First-principles data

With r2SCAN, we obtain for Pt9 V2 Zn1 (P4/mmm) a magnetic moment per formula unit of 0.00 μB.
With r2SCAN+rVV10, we obtain for Ba3 Ga4 Zn2 (P-6m2) a magnetic moment per formula unit of 0.14 μB.
With PBE, we obtain for B1 La1 N1 Os1 (P4/nmm) a magnetic moment per formula unit of 0.00 μB.
With r2SCAN+rVV10, we obtain for F4 O2 Sc1 Ta1 (Amm2) a magnetic moment per formula unit of 0.00 μB.
Calculations on Pb2HfO4 (P21/c) with r2SCAN yield a magnetic moment per formula unit of 0.00 μB.
With HSEsol, we obtain for Er1 Li1 Se2 (R-3m) (remark: other calculations of this phase find no net moment) a magnetic moment per formula unit of 3.0 μB.
With rev-vdW-DF2, we obtain for Dy2 Ge6 O2 Se7 (P-3m1) (remark: 4f moments left out) a magnetic moment per formula unit of 0.00 μB.
Calculations on Co1 Fe6 Mn1 Ni16 (Cmmm) with HSE06 (remark: another spin order may be lower) yield a magnetic moment per formula unit of 36.80 μB.
With r2SCAN+rVV10, we obtain for anti-ThCr2Si2-type Gd2BiO2 a magnetic moment per formula unit of 0.00 μB.
Calculations on pyrite-type CdSe2 (Pa-3) with HSEsol yield a magnetic moment per formula unit of 0.00 μB.
With PBEsol, we obtain for B2 LiPd a magnetic moment per formula unit of 0.00 μB.
With r2SCAN, we obtain for Na5SbO5 (C2/c) a magnetic moment per formula unit of 0.00 μB.